DFT results

Formula  Symmetry  System  Method  Result
orthorhombic C6H7N3O3  P2_12_12_1, no. 19  missing hydrogen atom, site 4a at 0.05 0.38 0.37, in equilibrium with the phases into which the crystal would decompose  r2SCAN+rVV10 with HSE06 band edges  formation energy in the +1 charge state with the Fermi level at the valence band maximum -0.13 eV; formation energy in the 0 charge state with the Fermi level at the valence band maximum 1.33 eV; formation energy in the -1 charge state with the Fermi level at the valence band maximum 4.33 eV
hexagonal ZrCo6Ge6  P6/mmm, no. 191  -  r²SCAN  volume-normalized absorption cross section of a small nanosphere in water (400–700 nm) 12 μm²/μm³; volume-normalized absorption cross section of a small nanosphere in water (700–1350 nm) 6.0 μm²/μm³